Calculated properties

At the DFT (r2SCAN) level, LiNaO₃Pb (No. 12) shows a conduction-band effective mass of 0.37 mₑ.